Crystal	Space group	Functional	Share of polar phonons in the pure crystal's scattering of holes at 600 K [%]	Ratio of the best axis's peak power factor with holes at 600 K by AMSET to the worst axis's at that doping	Peak power factor with holes at 600 K by AMSET along the best axis [μW/(cm K²)]	Conductivity with 10¹⁹ holes per cm³ at 600 K by AMSET [S/cm]	Mobility with 10¹⁹ holes per cm³ at 600 K by AMSET [cm²/(V s)]
Cu2ZnSiSe2S2	C2	AMSET without the carriers' screening of phonons (r²SCAN's bands fitted to HSE06's, with spin-orbit coupling)	97	1.5	23.8	19	12
SnBeCu2Te4	I-4	AMSET without the carriers' screening of phonons (r²SCAN's bands fitted to HSE06's, with spin-orbit coupling)	87	1.0	38.5	163	102
RbAs	P2_12_12_1	AMSET without the carriers' screening of phonons (r²SCAN's bands fitted to HSE06's, with spin-orbit coupling)	96	11.1	12.7	4	2
AlZn2AgTe4	I-42m	AMSET without the carriers' screening of phonons (r²SCAN's bands fitted to HSE06's, with spin-orbit coupling)	94	1.0	14.2	40	25